Simulation summary

| Compound | Functional | Remark | Work of separation [J/m²] |
|---|---|---|---|
| arsenic triselenide (010) with a vanadium aluminum carbide (0001) overlayer | r²SCAN+rVV10 | this method failed a lab check: work of separation | 3.34 |